Computed values

| Compound | Space group | Theory | Largest spin moment within a sphere [μB] |
|---|---|---|---|
| tetragonal Ni6AlSb | P4/mmm, No. 123 | r2SCAN | 0.20 |
| monoclinic RbKFe2Cl8 | C2/m, No. 12 | r2SCAN+U+rVV10 | 3.91 |